With r2SCAN meta-GGA, we obtain for D0a TaNi3 (biaxial ε∥ = -1%, (001) plane) a longest distance from Ta to its first shell of neighbours of 2.626 Å and a strain normal to the (001) plane of 0.926 %.